{"compound": "NaCl-type ScSe", "system": "at: L", "method": "PBEsol, harmonic, at constant volume", "vibrational heat capacity at 298 K from PBEsol harmonic phonon calculations [J/(mol K)]": 47.2}
{"compound": "kyawthuite (BiSbO4)", "method": "PBEsol, harmonic, at constant volume", "vibrational heat capacity at 298 K from PBEsol harmonic phonon calculations [J/(mol K)]": 117.0}
{"compound": "Li2NaS", "space_group": "P-3m1, #164", "system": "element: Na, at: M", "method": "PBEsol, harmonic, at constant volume", "vibrational heat capacity at 298 K from PBEsol harmonic phonon calculations [J/(mol K)]": 87.6}
{"compound": "Cd2RaAs2", "space_group": "I4/mmm, #139", "method": "PBEsol, harmonic, at constant volume", "vibrational heat capacity at 298 K from PBEsol harmonic phonon calculations [J/(mol K)]": 122.0}